ZnAlCrS4 [Imma] by r2SCAN and PBEsol+U -> highest polar longitudinal frequency 435 cm-1
Bi2Sr3Se6 [R-3m, no. 166] by r2SCAN and r2SCAN+rVV10 -> highest polar longitudinal frequency 214 cm-1
Y2Cs3Br9 [R-3c, no. 167] by r2SCAN and r2SCAN+rVV10 -> highest polar longitudinal frequency 245 cm-1
Co2P2O7 [P-1, no. 2] by PBEsol+U -> highest polar longitudinal frequency 1201 cm-1